Calculated properties

[DFT-PBEsol] BaAlBr6 (Fm-3m): cell volume per atom = 44 Å^3/atom